DFT results

| compound | space group | method | remark | result |
|---|---|---|---|---|
| rock-salt stannous telluride | Fm-3m | DFT-r2SCAN | - | unit cell volume 258.4 Å³; number of formula units Z 4 |
| PtLaSi | I41md | HSEsol | - | unit cell volume (Z = 4) 259.2 Å³ |
| MnTiO4 | P-421m | r2SCAN+U | - | cell volume (Z = 2) 118.3 Å³ |
| KLa2MnO5 | Immm | DFT-HSE06 | - | unit cell volume 274.1 Å³; number of atoms in the cell 18 |
| PdFe2Cr | Fm-3m | DFT-PBEsol | not the ground state; doubtful | volume of the conventional unit cell (16 atoms) 194.9 Å³ |
| Ni4CrNa5O10 | R-3m | PBE+U | - | unit cell volume (hexagonal axes) 626.4 Å³; number of atoms in the cell 60 |
| Ba6Zn6ZrS14 | I4/mcm | HSEsol | - | volume of the unit cell (Z = 4) 2568 Å³ |
| stillwellite-type BaBAsO5 | - | DFT-r2SCAN | - | unit cell volume (24 atoms) 330.5 Å³; volume per atom 13.77 Å³ |
| barium diazenide | C2/c | OFR2 | - | volume of the conventional unit cell (12 atoms) 213.8 Å³ |
| Zn3Au | Pmm2 | AM05 | - | unit-cell volume (Z = 1) 57.66 Å³ |
| lanthanum monotelluride | P-6m2 | DFT-r2SCAN | - | unit cell volume 69.88 Å³; number of atoms in the cell 2 |
| ZnAgSc4 | P4/mmm | PET-OMat-S (machine-learned potential) | - | conventional cell volume 129.3 Å³; number of formula units Z 1 |
| FeSi-type SnRh | - | PET-OMat-S (machine-learned potential) | - | cell volume (Z = 4) 140.9 Å³ |
| Sn8Se5S3 | Cm | rev-vdW-DF2 | - | unit cell volume (32 atoms) 843.5 Å³ |
| AlZnON | Pca21 | DFT-HSE06 | - | volume of the conventional unit cell (Z = 4) 176.8 Å³; volume per atom 11.05 Å³ |
| niobium diantimonide | C2/m | DFT-PBEsol | - | unit-cell volume 265.9 Å³; number of formula units Z 4 |
| GeTe3 | Pmm2 | rev-vdW-DF2 | - | cell volume (4 atoms) 122.0 Å³; volume per atom 30.51 Å³ |
| ZnSc3O | Pm-3m | DFT-HSE06 | - | conventional cell volume 82.51 Å³; number of atoms in the cell 5 |
| ZrCaSb2 | R3m | DFT-HSE06 | - | unit cell volume (hexagonal axes) 342.2 Å³; number of formula units Z 3 |
| ScNaTe2 | R-3m | r2SCAN+rVV10 | - | unit cell volume (hexagonal axes, 12 atoms) 341.3 Å³ |
| YMgSiGe2 | P3m1 | MACE-MPA-0 (machine-learned potential) | - | cell volume (Z = 1) 109.8 Å³ |
| germanium(II) telluride | P63/mmc | DFT-r2SCAN | - | cell volume V (4 atoms) 109.1 Å³; volume per atom 27.27 Å³ |
| InAu2 | Fd-3m | DFT (LDA) | - | volume of the unit cell (Z = 8) 466.8 Å³ |
| AlBe | Pm-3m | revPBE | - | cell volume 24.92 Å³; number of atoms in the cell 2 |